Calculated properties

Ta3Ge2 (P4/mbm, no. 127), (211) face by PBEsol -> surface energy per unit area 1.80 J/m^2
NbRh (P4/mmm, no. 123), (101) face by r2SCAN -> surface energy per unit area 2.38 J/m^2
V2B3 (Cmcm, no. 63), (111) face by r2SCAN -> surface energy per unit area 2.97 J/m^2
Ni3InN (Pm-3m), (211) surface, no spin by r2SCAN -> surface energy per unit area 1.51 J/m^2